{"compound": "SrMg2As2", "space_group": "P-3m1, #164", "method": "DFT (r2SCAN)", "electronic permittivity by r2SCAN": 7.44}
{"compound": "perovskite LaZrO2N", "method": "DFT (r2SCAN)", "electronic permittivity by r2SCAN": 6.27}